With r2SCAN with HSE06 band edges, we obtain for carbon in an interstitial position (Cᵢ) in α-trisilicon tetranitride (in the growth limit that most favours this defect) a defect formation energy of the -2 charge state for EF at the valence band edge of 12.88 eV.